Task: estimate the HISS result for Mg<sub>2</sub>HgZn<sub>5</sub>S<sub>8</sub> (space group P3m1, no. 156).
Answer: volume of the conventional unit cell (16 atoms) 335.6 Å³

Task: estimate the r²SCAN+rVV10 result for SbO(AsO<sub>4</sub>) (space group P2<sub>1</sub>2<sub>1</sub>2<sub>1</sub>, no. 19).
Answer: volume of the conventional unit cell 392.0 Å³, number of formula units Z 4 and volume per atom 14.00 Å³

Task: estimate the r2SCAN result for Cs<sub>2</sub>NaSb (space group F-43m, no. 216).
Answer: volume of the conventional unit cell 658.1 Å³ and number of atoms in the cell 16

Q: What does optB88-vdW give for B2 iron rhodium?
A: The volume of the conventional unit cell (Z = 1) is 27.00 Å³ and the volume per atom is 13.50 Å³.

Task: estimate the optB86b-vdW result for perovskite BaZrS3 (space group Pnma).
Answer: volume of the conventional unit cell 494.4 Å³ and number of formula units Z 4

Q: What does r2SCAN give for RbK2PdF5 (space group P4/mbm)?
A: The volume of the conventional unit cell is 318.1 Å³ and the number of formula units Z is 2.

Q: What does r²SCAN+rVV10 give for LiBi3O4I2 (space group Cmcm)?
A: The volume of the conventional unit cell (40 atoms) is 823.6 Å³ and the volume per atom is 20.59 Å³.

Task: estimate the r2SCAN result for NaCu4Te3 (space group P-6m2).
Answer: volume of the conventional unit cell (8 atoms) 176.7 Å³

Q: What does r2SCAN give for Pd3MgIn2 (space group P-3m1)?
A: The volume of the conventional unit cell (Z = 1) is 101.6 Å³ and the volume per atom is 16.94 Å³.

Task: estimate the PBEsol result for Sr<sub>2</sub>BiPO<sub>6</sub> (space group Cmc2<sub>1</sub>, no. 36).
Answer: volume of the conventional unit cell 628.1 Å³, number of atoms in the cell 40 and volume per atom 15.70 Å³

Q: What does r²SCAN+rVV10 give for CsVI<sub>3</sub> (space group P6<sub>3</sub>/mmc, no. 194)?
A: The volume of the conventional unit cell is 380.6 Å³, the number of formula units Z is 2 and the volume per atom is 38.06 Å³.

Task: estimate the BLYP result for LiZrCu<sub>4</sub> (space group F-43m, no. 216).
Answer: volume of the conventional unit cell 349.4 Å³ and number of formula units Z 4

Task: estimate the PET-OMat-S (machine-learned potential) result for HfPd<sub>5</sub>Al<sub>4</sub> (space group P4/mmm, no. 123).
Answer: volume of the conventional unit cell (10 atoms) 152.3 Å³

Task: estimate the r²SCAN+D3(BJ) result for rhombohedral Sb (space group R-3m).
Answer: volume of the conventional unit cell (hexagonal axes, 6 atoms) 186.4 Å³ and volume per atom 31.07 Å³

Task: estimate the r2SCAN result for LaRh3P2 (space group C2/m).
Answer: volume of the conventional unit cell 584.6 Å³, number of formula units Z 6 and volume per atom 16.24 Å³

Task: estimate the r2SCAN result for HfZrSi2O8 (space group I-4).
Answer: volume of the conventional unit cell 234.8 Å³, number of formula units Z 2 and volume per atom 9.783 Å³

Task: estimate the revPBE result for Cs<sub>2</sub>ZnGe<sub>3</sub>Te<sub>8</sub> (space group P2<sub>1</sub>2<sub>1</sub>2<sub>1</sub>, no. 19) (remark: it relaxed far from the starting structure).
Answer: volume of the conventional unit cell (Z = 4) 2713 Å³ and volume per atom 48.45 Å³

Task: estimate the LDA result for Cu<sub>3</sub>CdTi<sub>4</sub>O<sub>12</sub> (space group Im-3, no. 204).
Answer: volume of the conventional unit cell 387.2 Å³, number of formula units Z 2 and volume per atom 9.680 Å³

Q: What does r2SCAN give for Ba<sub>2</sub>YbTaO<sub>6</sub> (space group Fm-3m, no. 225)?
A: The volume of the conventional unit cell is 592.4 Å³ and the number of atoms in the cell is 40.

Q: What does r2SCAN give for CrCo5 (space group C2/m)?
A: The volume of the conventional unit cell is 133.2 Å³ and the number of formula units Z is 2.

Q: What does r²SCAN+rVV10 give for LaZnNS (space group R3m, no. 160)?
A: The volume of the conventional unit cell (hexagonal axes) is 280.1 Å³ and the number of atoms in the cell is 12.

Task: estimate the r²SCAN+U result for Rb<sub>2</sub>Mn(HPO<sub>4</sub>)(H<sub>2</sub>PO<sub>4</sub>)F<sub>2</sub> (space group P2<sub>1</sub>, no. 4).
Answer: volume of the conventional unit cell 454.7 Å³ and number of formula units Z 2

Q: What does PBE give for Fe<sub>2</sub>MnSi (space group P4/mmm, no. 123)?
A: The volume of the conventional unit cell (Z = 1) is 45.72 Å³ and the volume per atom is 11.43 Å³.

Task: estimate the r2SCAN result for Al5Sb3As2 (space group C2).
Answer: volume of the conventional unit cell 533.6 Å³ and number of atoms in the cell 20

Q: What does PET-OMat-S (machine-learned potential) give for Ga<sub>2</sub>AlAs<sub>3</sub> (space group Imm2, no. 44)?
A: The volume of the conventional unit cell (Z = 2) is 284.7 Å³ and the volume per atom is 23.72 Å³.

Task: estimate the r2SCAN result for Nb<sub>5</sub>TiC<sub>6</sub> (space group C2/m, no. 12).
Answer: volume of the conventional unit cell 265.8 Å³ and number of formula units Z 2

Q: What does r2SCAN give for potassium azide (KN<sub>3</sub>) (space group R-3m, no. 166)?
A: The volume of the conventional unit cell (hexagonal axes) is 243.1 Å³ and the number of atoms in the cell is 12.

Task: estimate the PBE result for SrSnTi<sub>2</sub>O<sub>6</sub> (space group Fm-3m, no. 225).
Answer: volume of the conventional unit cell (40 atoms) 491.1 Å³

Q: What does PBE+D3 give for boron subphosphide (B<sub>6</sub>P) (space group R-3m, no. 166)?
A: The volume of the conventional unit cell (hexagonal axes, Z = 6) is 360.8 Å³.

Task: estimate the r2SCAN result for thallous fluoride (TlF) (space group Fm-3m, no. 225).
Answer: volume of the conventional unit cell 171.9 Å³ and number of formula units Z 4

Task: estimate the r2SCAN result for Ti<sub>4</sub>RhBi<sub>2</sub> (space group I4/mcm, no. 140).
Answer: volume of the conventional unit cell (28 atoms) 569.0 Å³

Task: estimate the PBEsol result for LaPd<sub>5</sub> (space group P6/mmm, no. 191).
Answer: volume of the conventional unit cell 107.6 Å³ and number of formula units Z 1